Task: estimate the DFT (r2SCAN) result for AlO6SbSn (No. 163).
Answer: electron effective mass in the ab plane 0.27 m0 and electron effective mass me* along the c direction 0.28 m0

Task: estimate the r2SCAN+rVV10 with HSE06 band edges result for the C_{O} defect in β-OPb (No. 57).
Answer: unpaired-spin count for q = +4 0.00, unpaired-spin count for q = +3 1, unpaired-spin count for q = 0 0.00, unpaired-spin count for q = -1 1 and unpaired-spin count for q = -2 0.00

Task: estimate the r2SCAN+rVV10 result for K2TbTe4Y (No. 10).
Answer: average volume of potassium atoms by Bader partitioning 22.2 Å3, average volume of terbium atoms by Bader partitioning 18.4 Å3, average volume of yttrium atoms by Bader partitioning 16.6 Å3 and average volume of tellurium atoms by Bader partitioning 50.1 Å3

Q: What does r2SCAN+rVV10 give for the Mn_{Al} defect in L21 AlCo2Ta (1 in 8)?
A: The energy of substitution is 0.8 eV.

Q: What does DFT (r2SCAN) give for CoHfMoTi (No. 99)?
A: The modulus of the Ti atomic spin moment with SO coupling is 0.24 μ_B and the modulus of the Co atomic spin moment with SO coupling is 1.28 μ_B.

Task: estimate the DFT (r2SCAN) result for BaBiO6Pu (No. 163).
Answer: formation energy per atom -2.3 eV per atom

Task: estimate the strained cells' stresses (r2SCAN) result for BaLi3Mg2Sb4Y (No. 156) (temperature: 600, bands: hse06, carriers: electrons, doping: 19).
Answer: longitudinal modulus M passed to AMSET 77 GPa

Q: What does r2SCAN+rVV10 shifted to the HSE06 gap give for Br3CaH3S (No. 8)?
A: The photon energy at which the direct absorption coefficient reaches 1 μm⁻¹ is 5.77 eV, the calculated blueshift of the absorption onset from the bandgap is 0.17 eV, the photon energy at which the direct absorption coefficient reaches 10 μm⁻¹ is 6.02 eV, the α at 589 nm (direct transitions only) is 0.00 per μm and the ideal solar cell efficiency for a 0.5 μm thick absorber with direct absorption only is 0.0 %.